compound	space group	theory	result
InVO4	I41/a	CAM-B3LYP	unit cell volume (Z = 4) 263.8 Å³
Ga1 Nb1 O4	C2/m	MACE-MPA-0 (machine-learned potential)	unit cell volume 312.3 Å³; number of atoms in the cell 24